Simulation summary

formula & space group & case & theory & remark & result \\
\hline
Au3La2MgSn4 & P-4m2 & - & r2SCAN & - & mean imaginary part of the interband dielectric function from 800 to 2500 nm 28 \\
CeSe3Yb & Cmcm & - & r2SCAN+rVV10 & - & average Ce Bader charge 1.85 e; average Yb Bader charge 1.71 e; average Se Bader charge -1.19 e \\
Sr0.5Ca0.5SnO3–KNbO3 heterointerface (substrate: GdScO3(001)) & - & - & a dielectric-dependent hybrid + spin-orbit coupling & this method failed a lab check: barrier for electrons & conduction band offset (second layer relative to the first layer) -1.177 eV \\
ζ-Nb2O5 & - & Sn substituting for Nb (Sn_Nb) & HSE06 & - & PL band width W(300 K) for electron capture by the 0 state 0.75 eV \\
NiRu2W & P4/mmm & neutral N at an interstitial site (N_i), 32-atom supercell, elemental reference states & SevenNet-0 (machine-learned potential) & - & defect formation energy 0.5 eV \\
Mn2OTi4 & Fd-3m & NSP calculation & r2SCAN & - & atomic volume 13 Å3/atom \\
HfLi3Se6Zr2 & P-31m & - & HSE06 & - & calculated band gap 0.0 eV \\
BaO & P6222 & - & an optimally tuned hybrid (PBE-based) & - & tuned short-range Fock exchange fraction α 22.1 %; spread of the Wannier function used for tuning 1.84 Å² \\
La2CrVS6 & P21/c & - & r2SCAN & - & fully spin-polarised energy range at the top of the valence band 0.44 eV; conduction band edge splitting ΔEc between spin channels 0.64 eV \\
Al2GaIn2P5 & I-4m2 & - & PBEsol & without LO-TO splitting & top zone-centre optical mode 434 1/cm \\
BiCFO3 & Amm2 & - & HSE06 & - & calculated smallest direct gap 5.79 eV \\
ZrTiAu & Imma & - & HSE06 & doubtful: it includes the strain energy of another functional's geometry & E_f -0.3 eV per atom \\
Ag3LaPd2 & P6/mmm & - & r2SCAN & - & calculated band gap 0.0 eV \\
N2O3Zr3 & Cm & - & r2SCAN & - & high-frequency dielectric constant ε∞ 5.40; ionic permittivity 13.6; refractive index (RI) 2.32; birefringence 0.084; normal-incidence reflectivity from ε∞ 0.158; electronic part of the polarisability (αel) 16.3 Å³ per formula unit \\
Sc3VCr2CH & Fd-3m & - & r2SCAN & - & E_f -0.1 eV per atom \\
As2CoO4 & P4_2/m & - & r2SCAN+U & - & elastic constant C11 81.2 GPa; elastic constant C12 68.1 GPa; elastic constant C13 36.5 GPa; elastic constant C33 150 GPa; elastic constant C44 32.4 GPa; elastic constant C66 47.3 GPa \\
Pt2Mo-type Ni2V & Immm & - & r2SCAN & - & plasma energy ħω_p 5.40 eV; r.m.s. Fermi speed 3.88 ×10⁵ m/s; product of resistivity and mean free path 6.87 ×10⁻¹⁶ Ω m²; ħω_p,min 3.20 eV; maximum plasma frequency 6.98 eV; resistivity scaling figure of merit ρλ for the best axis 4.23 ×10⁻¹⁶ Ω m² \\
CaO4Sb2 & P4_2/mbc & - & r2SCAN + spin-orbit coupling & - & r²SCAN bandgap including SOC 2.94 eV \\
Ag7In & Fm-3m & - & r2SCAN & - & atomic volume 18 Å3/atom \\
ZrTe2 & P21/m & - & r2SCAN & - & calculated Eg (direct) 0.687 eV \\
Al6AsB2N4Sb3 & Cm & - & HSE06 & doubtful: it includes the strain energy of another functional's geometry & E_f 0.0 eV per atom \\
BaCl6Si & Fm-3m & - & HSE06 & - & calculated Eg (direct) 4.398 eV \\
Sc4Sb3Se & Pm-3m & - & BEEF-vdW & - & Voigt-Reuss-Hill Poisson ratio ν_VRH 0.251; polycrystalline longitudinal elastic wave velocity vl 4.706 km/s; shear sound speed (polycrystalline) 2.715 km/s; elastic Debye temperature θD 308.2 K \\
SrBi2O4(100) (C2/m) on La2Hf2O7(110) (Fd-3m) & - & - & r2SCAN+rVV10 with HSE06 band edges & - & valence band offset (film relative to the substrate) 0.64 eV; conduction band offset (film relative to the substrate) -1.73 eV \\
CrO7SbSr3 & I4mm & - & r2SCAN+U & - & hull distance 22 meV per atom; ρ 5.65 g/cm3; heat of formation with spin-orbit effects included -2.665 eV per atom \\
AuBaGa2Ge & I-4m2 & - & r2SCAN & - & PDOS(EF) of barium 5d orbitals per eV per atom of Ba 0.45; PDOS(EF) of gold 5d orbitals per eV per atom of Au 0.080; PDOS(EF) of gallium 4s orbitals per eV per atom of Ga 0.036; PDOS(EF) of gallium 4p orbitals per eV per atom of Ga 0.34; PDOS(EF) of germanium 4s orbitals per eV per atom of Ge 0.037; PDOS(EF) of germanium 4p orbitals per eV per atom of Ge 0.22 \\
(010) Al5Sc6Zn surface & Cmmm & slab thickness = 21.2 Å & SG4 & - & work function 3.8 eV \\
K2NiS4V & Fddd & - & r2SCAN & - & me* along a 10 m₀ \\
C12H14N2O2S2 & P-1 & - & r2SCAN+rVV10 & - & hull distance 181 meV per atom; cohesion energy 4.75 eV per atom; ρ 1.52 g/cm3 \\
Ni6TiV2 & Immm & - & r2SCAN & the magnetic order is undecided & net magnetization 0.0 Bohr magnetons per atom \\
W/c-BN(001) interface & - & - & r2SCAN & - & interface energy per unit area 5.13 J/m2 \\
Br2F6NbTl3 & P-3m1 & - & r2SCAN shifted to the HSE06 gap & - & refractive index for 589 nm light polarised normal to the c axis 1.99; refractive index at 589 nm for light polarized along c 2.15 \\